Simulation summary

Na2LaFe3O9 (P-3m1) / r²SCAN / unit cell volume: 158.4 Å³ / number of atoms in the cell: 15
tin niobate (SnNb2O6) (C2/c) / HSE / cell volume V: 467.3 Å³ / number of formula units Z: 4
Bi2GeSe4 (Cm) / r2SCAN+D4 / unit cell volume: 384.4 Å³ / number of atoms in the cell: 14
K2HfRuO6 (Fm-3m) / r2SCAN-L / unit cell volume (40 atoms): 509.9 Å³ / volume per atom: 12.75 Å³
Ti5TaN6 (P-3m1) / HSE / volume of the unit cell (Z = 1): 114.2 Å³
Ni2GeSi (Pmn21) / PET-OMat-S (machine-learned potential) / unit cell volume: 102.9 Å³ / number of atoms in the cell: 8 / volume per atom: 12.87 Å³
TaMo4 (I4/m) / HSE / volume of the conventional unit cell (Z = 2): 158.5 Å³
silicon diiodide (SiI2) (P-1) / rev-vdW-DF2 / volume of the conventional unit cell (6 atoms): 224.5 Å³
silver copper sulfide (AgCuS) (Cmcm) / PET-OMat-S (machine-learned potential) / cell volume V (12 atoms): 227.2 Å³
Na2PbI4 (I4/mmm) / r2SCAN+rVV10 / unit cell volume: 525.1 Å³ / number of formula units Z: 2
TiRh2Co (C2/m) / GAM (remark: doubtful) / unit-cell volume (8 atoms): 110.8 Å³
IrCoCu4Al6 (P2/m) / CHGNet 0.3.0 (machine-learned potential) / cell volume V (Z = 1): 167.3 Å³ / volume per atom: 13.94 Å³
orthorhombic strontium plumbate / r2SCAN+rVV10 / volume of the unit cell (Z = 4): 292.0 Å³ / volume per atom: 14.60 Å³
MgCoC (P63/mmc) / r²SCAN / volume of the unit cell (6 atoms): 68.64 Å³
ZrTiO4 (I41md) / r²SCAN / unit cell volume: 278.8 Å³ / number of atoms in the cell: 24
SrCu2F6 (Pnma) / r²SCAN / volume of the conventional unit cell (36 atoms): 483.1 Å³
Cu2GaS3 (Cc) / r2SCAN+rVV10 / unit-cell volume (24 atoms): 431.3 Å³
YAu4Ag2 (I4/mmm) / LDA / unit cell volume: 255.5 Å³ / number of atoms in the cell: 14
Cd4SSe2Te (R3m) / r²SCAN / cell volume V (hexagonal axes): 564.4 Å³ / number of formula units Z: 3
Hf4ZrO10 (C2/m) / MACE-MPA-0 (machine-learned potential) / volume of the unit cell: 329.8 Å³ / number of atoms in the cell: 30 / volume per atom: 10.99 Å³
TaCoAl (Imma) / r²SCAN / cell volume V: 166.7 Å³ / number of atoms in the cell: 12 / volume per atom: 13.89 Å³
InGaN2 (P3m1) / GGA-PBEsol / unit cell volume: 53.59 Å³ / number of atoms in the cell: 4 / volume per atom: 13.40 Å³
GdYIn2Al4 (P4/mmm) / r²SCAN / volume of the unit cell (8 atoms): 168.1 Å³
ThFeCo4 (P-6m2) / r²SCAN / volume of the unit cell (Z = 1): 86.64 Å³
AgIn4I5 (R-3m) / PET-OMat-S (machine-learned potential) / unit cell volume (hexagonal axes): 1197 Å³ / number of atoms in the cell: 30
Li2YbIn (Fm-3m) / GGA-PBE / unit-cell volume: 344.0 Å³ / number of formula units Z: 4 / volume per atom: 21.50 Å³
uranium dibismuthide (UBi2) (Pnma) / r²SCAN / unit-cell volume: 372.8 Å³ / number of atoms in the cell: 12
Ga4NP2As (I-42m) / PET-OMAD-S+D3(BJ) (machine-learned potential) / unit-cell volume: 280.2 Å³ / number of formula units Z: 2 / volume per atom: 17.51 Å³
MgHf5TiTaN10 (Cm) / r²SCAN / cell volume V: 420.5 Å³ / number of atoms in the cell: 36
Ta3W2Nb (Cmm2) / GGA-PBEsol / conventional cell volume: 202.6 Å³ / number of formula units Z: 2
La6Mg2CoN (I4/m) / r²SCAN / unit cell volume (20 atoms): 602.6 Å³
Sr3NiO4 (R-3c) / HSE / volume of the unit cell (hexagonal axes, Z = 6): 744.3 Å³